Computed values

| Formula | Symmetry | Case | Theory | Remark | Result |
|---|---|---|---|---|---|
| Mn2Al13 | P-1 | - | r²SCAN | - | C24 0.4 GPa; C25 -3.5 GPa; C26 -1.4 GPa; C34 -11.6 GPa; C35 0.7 GPa; C36 -11.0 GPa |
| amorphous Si65Ge15B11La9 oxide | - | - | r2SCAN+rVV10 | a learned potential made the glass | mass per unit volume 2.828 g/cm3; elastic modulus (E) 54.773 GPa; average coordination number of the cations 4.111; average bond length d_avg 1.747 Å; formation energy per atom -2.796 eV/atom |
| TiTa | P2_1/m | - | r²SCAN | - | PDOS(EF) of titanium 3d orbitals per eV per atom of Ti 1.10; PDOS(EF) of tantalum 5d orbitals per eV per atom of Ta 0.87 |
| HfCu2Au8 | C2/m | - | r²SCAN | - | average atomic basin volume of hafnium from Bader analysis 12.4 Å³; average atomic basin volume of copper from Bader analysis 11.4 Å³; average atomic basin volume of gold from Bader analysis 18.5 Å³ |
| Ga4AsPSb2 | I-4 | +1.5% uniaxial strain along [100], other dimensions held | GGA-PBEsol | - | frequency of the lowest Γ-point optical mode (negative values denote imaginary frequencies) 64.24 cm-1 |
| MgSnO2F2 | Pca2_1 | - | HSE | - | theoretical band gap Eg 4.3 eV |
| MgZr3P | Pm-3m | - | SCAN | - | formation energy from the elements -0.4 eV/atom |
| NbP2S8 | P-4n2 | - | r²SCAN | - | C11 49.7 GPa; C12 13.8 GPa; C13 8.7 GPa; C33 11.4 GPa; C44 3.6 GPa; C66 12.1 GPa |
| Cu2ZnSnSe3S | Cm | - | HSE06 with spin–orbit coupling | - | ni at 600 K 1.8e+16 cm^-3; ni at 900 K 3.8e+17 cm^-3 |
| double perovskite Ba2DySbO6 | - | Dy-on-Ba antisite (Dy_Ba) | HSE | 4f levels left out | charge-state transition level (+/-) referenced to the VBM 4.22 eV; charge-state transition level (+/-) under the CBM 1.42 eV; charge-state transition level (-/3-) referenced to the VBM 4.51 eV; charge-state transition level (-/3-) under the CBM 1.13 eV |
| Nb3Se4S2 | P3m1 | - | r2SCAN+rVV10 | - | bulk resistivity times mean free path along the axis where the product is largest 130 ×10⁻¹⁶ Ω m²; transport spin polarization 32 % |
| In6Rh2Pt | P-3m1 | - | SevenNet-0 (machine-learned potential) | - | frequency of the lowest Γ-point optical mode (negative values denote imaginary frequencies) 25.97 cm-1 |